Calculated properties

Q: What does r²SCAN give for hexagonal Sn₃Zn₂O₈ (space group P6₃mc) (temperature: 600 K)?
A: The frequency below which heat is carried in 100 nm grains (50%) is 65 cm-1 and the frequency below which heat is carried in 100 nm grains (90%) is 205 cm-1.

Q: What does r²SCAN give for Zr3Mo3SiC5 (space group R3m)?
A: The density is 7.30 g/cm³, the energy above competing phases is 54 meV/atom, the cohesive energy is 6.96 eV/atom and the states at Fermi level is 0.23 per eV per atom.